{"formula": "C10H18CdO9", "sg": "C2/c, monoclinic", "xc": "r²SCAN+rVV10 shifted to the HSE06 gap", "refractive index at long wavelengths": 1.65, "electronic permittivity": 2.72, "refractive index at 589 nm": 1.68, "birefringence at long wavelengths": 0.155, "birefringence at 589 nm": 0.172, "Abbe number": 34}
{"formula": "Li4P2S6", "sg": "P-3m1", "case": "Br on S's site, site 6i at 0.23 0.77 0.24", "xc": "HSE", "transition level above valence band (+1/0) [eV]": 1.98, "transition level below conduction band (+1/0) [eV]": 1.75, "transition level above valence band (0/-1) [eV]": 2.19, "transition level below conduction band (0/-1) [eV]": 1.53}
{"formula": "Ba2SnTiO6", "sg": "Fm-3m", "case": "-4.5% uniaxial strain along [110]", "xc": "G0W0+BSE", "binding energy of the lowest direct exciton [eV]": 0.682, "energy of the lowest bright exciton [eV]": 4.319, "refractive index at 589 nm with excitons": 2.293}
{"formula": "BiInO4", "sg": "P2/c", "case": "carriers: electrons", "xc": "HSE", "electron mass in HSE06, in the lightest direction [mₑ]": 0.15, "electron mass in HSE06, in the heaviest direction [mₑ]": 0.19, "assured density-of-states mass of the electrons in HSE06 [mₑ]": 0.16, "complexity factor of the electrons in HSE06": 1, "assured complexity factor of the electrons in HSE06": 1, "least vertical distance from the electrons' band to the next, near its edge, in HSE06, up to 5 eV [eV]": 3.62}
{"formula": "PtRu4V5", "sg": "P4/mmm, tetragonal", "xc": "r²SCAN", "volume [Å³ per atom]": 13.8}
{"formula": "Mo3Na2Te3O16", "sg": "C2, monoclinic", "xc": "r²SCAN", "bulk over shear modulus": 1.68, "longitudinal sound speed [km/s]": 3.62, "transverse sound speed [km/s]": 2.08, "mean sound speed [km/s]": 2.31, "Debye temperature [K]": 285, "minimum lattice thermal conductivity [W/(m K)]": 0.74}
{"formula": "(111)-oriented Al2Y6O surface", "sg": "Fm-3m, cubic", "case": "film 5.5 angstroms in thickness", "xc": "HISS", "remark": "doubtful: it includes the strain energy of another functional's geometry", "surface energy [J/m²]": 1.08}
{"formula": "TiW3O8", "sg": "P3m1", "xc": "r²SCAN+U", "bulk modulus [GPa]": 209}
{"formula": "GaZnHf4", "sg": "I422, tetragonal", "xc": "GGA-PBEsol", "bulk modulus [GPa]": 121}
{"formula": "TeSe4", "sg": "Cc, monoclinic", "xc": "r²SCAN", "powder d [pm/V]": 344, "largest d with pump and harmonic polarised alike [pm/V]": 765, "Miller ratio [pm/V]": 0.359}
{"formula": "chalcopyrite ZnGeAs2", "case": "Zn antisite on the Ge site (Zn_Ge), at the defect's most favorable μ limit", "xc": "r²SCAN with HSE06 band edges", "remark": "further charges may be stable", "formation energy with Fermi level in mid gap [eV]": 0.27}
{"formula": "glassy Al0.71P0.29Ox", "xc": "r²SCAN+rVV10", "remark": "a learned potential made the glass", "electronic dielectric constant": 2.55, "static dielectric constant": 6.41}
{"formula": "CrF3", "sg": "Pnma", "xc": "r²SCAN+U", "mean electron effective mass [electron masses]": 1.70}
{"formula": "NiSc2As", "sg": "Amm2, orthorhombic", "case": "-3% (001) biaxial strain", "xc": "GGA-PBEsol", "lowest optical phonon at the zone centre (negative if imaginary) [cm⁻¹]": 138.9}
{"formula": "CoMo3Zr2", "sg": "P63/mmc, hexagonal", "xc": "r²SCAN", "states at the Fermi level [per eV per atom]": 0.81}
{"formula": "CdDyRbBr6", "sg": "P-31c, trigonal", "xc": "r²SCAN+rVV10 shifted to the HSE06 gap", "refractive index at long wavelengths": 1.79, "electronic permittivity": 3.19, "refractive index at 589 nm": 1.83, "birefringence at long wavelengths": 0.018, "birefringence at 589 nm": 0.023, "Abbe number": 28}
{"formula": "NaAgZnSnS4", "sg": "I-4", "case": "+1% biaxial strain in the (100) plane", "xc": "DD-r²SCANH", "calculated band gap [eV]": 2.40}
{"formula": "BiSbTe5", "sg": "Cm, monoclinic", "xc": "r²SCAN+rVV10+SOC", "calculated smallest direct gap [eV]": 0.276}
{"formula": "YNaK2Cl6", "sg": "R-3, rhombohedral", "case": "+3% (0001) biaxial strain", "xc": "GGA-PBEsol", "volume [Å³ per atom]": 29.1}
{"formula": "La2Pd4GaAl3", "sg": "C222", "case": "Zr substituting for La, 1 in 6", "xc": "GGA-PBEsol", "remark": "doubtful: the cells may differ in a second way, such as a distortion that only some of them made, so their differences needn't come from the stated change", "density of states within about 0.4 eV of the Fermi level [states/eV per atom]": 0.691}
{"formula": "beta1-Cu3Al", "sg": "Fm-3m", "xc": "PET-OMAD-S (machine-learned potential)", "volume [Å³ per atom]": 12.0}
{"formula": "Al3V2", "sg": "C2/m, monoclinic", "case": "+2% [001] uniaxial strain, lateral dimensions fixed", "xc": "GGA-PBEsol", "remark": "without LO-TO splitting", "highest zone-center phonon frequency [cm⁻¹]": 357}
{"formula": "alpha-Al2O3", "sg": "R-3c", "case": "Cr on Al's site", "xc": "DD-RSH-CAM", "remark": "further charges may be stable", "emission width at 300 K (hole capture at charge -1) [eV]": 0.92}
{"formula": "Pd2FeMg", "sg": "P4/mmm, tetragonal", "xc": "r²SCAN", "field gradient Vzz (Mg) [×10²¹ V/m²]": -0.55, "field gradient's asymmetry (Mg)": 0.00, "quadrupole coupling size (Mg) [MHz]": 2.65, "highest NQR line (Mg) [MHz]": 0.795, "field gradient Vzz (Fe) [×10²¹ V/m²]": -1.72, "field gradient's asymmetry (Fe)": 0.00}
{"formula": "Pt2PdSrO6", "sg": "Cmmm, orthorhombic", "xc": "r²SCAN", "elastic constant (C44) [GPa]": 35.7, "elastic constant (C55) [GPa]": 40.4, "elastic constant (C66) [GPa]": 81.1}
{"formula": "layered perovskite Ta2SrLi2O7", "sg": "I4/mmm, tetragonal", "xc": "r²SCAN", "hole mass (in the ab plane) [m_e]": 2.2, "hole mass (along c) [m_e]": 3.9}
{"formula": "P63/mmc GaSe(0001) on Fm-3m Na2O(111)", "xc": "r²SCAN+rVV10", "work of separation [J/m²]": 0.29, "shortest distance across [Å]": 3.34, "interface dipole [eV]": 0.94}
{"formula": "Zn2HgCdS4", "sg": "R3m, rhombohedral", "xc": "rev-vdW-DF2", "calculated smallest direct gap [eV]": 0.544}
{"formula": "Mg3K2F8", "sg": "C2/m, monoclinic", "xc": "r²SCAN", "formation energy [eV per atom]": -3.56}
{"formula": "Ca3Na2Si6O16", "sg": "P-1, triclinic", "xc": "r²SCAN shifted to the HSE06 gap", "onset of direct absorption at 1 per μm [eV]": 6.82, "calculated onset above band gap [eV]": 0.74, "onset of direct absorption at 10 per μm [eV]": 8.07, "direct absorption at 589 nm [per μm]": 0.00, "efficiency of an ideal solar cell 0.5 μm thick by direct absorption [%]": 0.0}
{"formula": "IrAsS4", "sg": "C2/m, monoclinic", "case": "electron carriers", "xc": "r²SCAN with spin–orbit coupling", "remark": "The undoped crystal's own electrons and holes change the coefficient by 10 μV/K or more up to 10¹⁹ per cm³ at 600 K and up to 10¹⁹ at 900 K, and the second set's often at heavier doping and lower temperature too. Those values hang on the gap, and on giving electrons and holes the same relaxation time. r2SCAN usually makes a gap too narrow. HSE06 gives these bands a gap of 0.91 eV", "highest power factor over relaxation time (with a coefficient of at least 100 microvolt per K, 300 K) [×10¹⁰ W/(m K² s)]": 2.8, "highest power factor over relaxation time (with a coefficient of at least 100 microvolt per K, 600 K) [×10¹⁰ W/(m K² s)]": 9.1, "highest power factor over relaxation time (with a coefficient of at least 100 microvolt per K, 900 K) [×10¹⁰ W/(m K² s)]": 28}
{"formula": "SnY4AsS2", "sg": "Imma, orthorhombic", "xc": "r²SCAN", "reflectance (450 nm) [%]": 34, "reflectance (550 nm) [%]": 32, "reflectance (633 nm) [%]": 33, "reflectance (650 nm) [%]": 33}